First-principles data

formula & symmetry & method & remark & result \\
\hline
Li5Sn6 & Immm & r²SCAN+rVV10 & - & total magnetic moment 0.00 μB per formula unit \\
tetragonal Al3 Co8 Nb4 Si1 & No. 139 & r2SCAN & - & magnetic moment 9.00 μB per formula unit \\
orthorhombic O5 S1 Ti1 & No. 62 & r²SCAN+rVV10 & - & total magnetic moment per formula unit 0.00 Bohr magnetons \\
rhombohedral Co4 Mn1 Te6 & No. 148 & HSE06 & not the ground state & M_tot 7.73 μB per formula unit \\
tetragonal Co1 Dy1 Si3 & No. 107 & PBEsol & other calculations of this phase find no net moment & M_tot 4.59 μB per formula unit \\
tetragonal Al1 Co1 H5 Na1 & No. 129 & r2SCAN & - & total magnetic moment per formula unit 0.00 μB \\
rhombohedral Bi6 Br4 O6 Te1 & No. 166 & HSE06 & - & magnetic moment per formula unit 0.00 μB \\
tetragonal Ag2 Hf1 Te4 Zn1 & No. 111 & r²SCAN+rVV10 & - & magnetic moment per formula unit 0.00 μB \\
orthorhombic Al1 Ta1 Zn1 & No. 74 & PBE & - & total spin moment 0.00 μB per formula unit \\
tetragonal Co1 Ni1 Pt6 & No. 139 & PBEsol & another spin order may be lower & net magnetic moment 4.73 μB per formula unit \\
tetragonal Ca4 N2 S1 & No. 141 & r²SCAN+rVV10 & - & net magnetic moment 0.00 μB per formula unit \\
rhombohedral Au3 Cs3 P1 Sb1 & No. 160 & r²SCAN+rVV10 & - & total spin moment per formula unit 0.00 μB \\
cubic Au1 Co3 & No. 221 & vdW-DF-C09 & another spin order may be lower & magnetic moment per formula unit 5.02 μB \\
rhombohedral As2 Ce1 Zr1 & No. 166 & r2SCAN & the magnetic order is undecided & total spin moment per formula unit 0.99 μB \\
tetragonal Ca3 O12 Sr1 Zr4 & No. 105 & PBEsol & - & magnetic moment 0.00 μB per formula unit \\
triclinic Ba1 Cu3 Nb1 O5 & No. 1 & r2SCAN & - & magnetic moment 0.00 μB per formula unit \\